Computed values

Mg5Zn7Ge6O24 (P1) by DFT (r2SCAN) → mean distance from Mg to its 4 nearest neighbours 1.951 Å